Simulation summary

crystal & case & method & remark & result \\
\hline
Ti$_{33.33}$O$_{66.67}$ glass & Co on the Ti site (Co$_\text{Ti}$), site-averaged & hybrid DFT (HSE06) & this method missed its lab check; a learned potential made the glass & E$_t$ − E$_V$, vertical transition -1 → -2 3.31 eV; -1 → -2 charge transition level below the conduction band bottom, atoms fixed in the relaxed structure of charge state -1 0.92 eV; E$_t$ − E$_V$, vertical transition -2 → -1 1.27 eV; -2 → -1 charge transition level below the conduction band bottom, atoms fixed in the relaxed structure of charge state -2 2.97 eV \\
La$_{18.18}$Si$_{18.18}$O$_{63.64}$ glass & Zr on the La site (Zr$_\text{La}$), site-averaged & hybrid DFT (HSE06) & this method missed its lab check; a learned potential made the glass; only 1 of 6 sites gave a value & E$_t$ − E$_V$, vertical transition +1 → 0 5.51 eV; +1 → 0 charge transition level below the conduction band bottom, atoms fixed in the relaxed structure of charge state +1 0.02 eV; E$_t$ − E$_V$, vertical transition 0 → -1 5.97 eV; 0 → -1 charge transition level below the conduction band bottom, atoms fixed in the relaxed structure of charge state 0 -0.21 eV \\
Ga$_{40}$O$_{60}$ glass & interstitial Cu atom (Cu$_\text{i}$), site-averaged & hybrid DFT (HSE06) & this method missed its lab check; a learned potential made the glass; only 3 of 6 sites gave a value & E$_t$ − E$_V$, vertical transition +3 → +2 1.15 eV; +3 → +2 charge transition level below the conduction band bottom, atoms fixed in the relaxed structure of charge state +3 2.61 eV \\
Si$_{42.86}$N$_{57.14}$ glass (at.%) & Rh on the Si site (Rh$_\text{Si}$), site-averaged & hybrid DFT (HSE06) & this method missed its lab check in oxides; a learned potential made the glass & E$_t$ − E$_V$, vertical transition -1 → 0 0.69 eV; -1 → 0 charge transition level below the conduction band bottom, atoms fixed in the relaxed structure of charge state -1 3.52 eV; E$_t$ − E$_V$, vertical transition -1 → -2 3.51 eV; -1 → -2 charge transition level below the conduction band bottom, atoms fixed in the relaxed structure of charge state -1 0.70 eV; E$_t$ − E$_V$, vertical transition -2 → -1 1.38 eV; -2 → -1 charge transition level below the conduction band bottom, atoms fixed in the relaxed structure of charge state -2 2.84 eV \\
Ta$_{28.57}$O$_{71.43}$ glass & Sb on the Ta site (Sb$_\text{Ta}$), site-averaged & hybrid DFT (HSE06) & this method missed its lab check; a learned potential made the glass & E$_t$ − E$_V$, vertical transition +1 → 0 2.40 eV; +1 → 0 charge transition level below the conduction band bottom, atoms fixed in the relaxed structure of charge state +1 2.50 eV; E$_t$ − E$_V$, vertical transition -1 → 0 1.72 eV; -1 → 0 charge transition level below the conduction band bottom, atoms fixed in the relaxed structure of charge state -1 3.16 eV; E$_t$ − E$_V$, vertical transition -1 → -2 4.04 eV; -1 → -2 charge transition level below the conduction band bottom, atoms fixed in the relaxed structure of charge state -1 0.85 eV \\
Zr$_{16.67}$Si$_{16.67}$O$_{66.67}$ glass & Cl on the O site (Cl$_\text{O}$), site-averaged & hybrid DFT (HSE06) & this method missed its lab check; a learned potential made the glass; only 1 of 6 sites gave a value & E$_t$ − E$_V$, vertical transition 0 → -1 5.30 eV; 0 → -1 charge transition level below the conduction band bottom, atoms fixed in the relaxed structure of charge state 0 0.35 eV \\